Computed values

r²SCAN run on trigonal HgPbSSe in P3m1, #156 finished: formation energy from the elements = -0.44 eV per atom
r²SCAN+rVV10 run on trigonal Nb2LiNaTe4 in P-3m1, #164 finished: formation energy from the elements = -0.78 eV per atom
PET-OMat-S (machine-learned potential) run on monoclinic Ba2CPNIBr in Cm, #8, 1 + 1 superlattice finished: formation energy from the elements = -1.24 eV per atom
BLYP run on tetragonal MnNa2Ge2Se6 in I4/mcm, #140 finished: formation energy from the elements = -0.61 eV per atom
PBEsol run on cubic V4Co3CdO12 in Im-3, #204 (remark: doubtful) finished: formation energy from the elements = -1.78 eV per atom
r²SCAN run on rhombohedral Al4CuNaAs2 in R-3m, #166 finished: formation energy from the elements = -0.44 eV per atom
vdW-DF-cx run on rhombohedral Bi2Ge3Se6 in R-3m, #166 finished: formation energy from the elements = -0.30 eV per atom
r²SCAN+U run on rhombohedral NpGaIn2Cl6 in R3, #146 finished: formation energy from the elements = -1.46 eV per atom
LDA run on tetragonal TlGaCu2S4 in I-42m, #121 finished: formation energy from the elements = -0.51 eV per atom
r²SCAN run on tetragonal CuNi6Ir in P4/mmm, #123 finished: formation energy from the elements = 0.02 eV per atom
r²SCAN+rVV10 run on triclinic C10H9N3O3 in P-1, #2 finished: formation energy from the elements = -0.22 eV per atom
PBEsol run on hexagonal Ni15Pt in P-6m2, #187 finished: formation energy from the elements = 0.02 eV per atom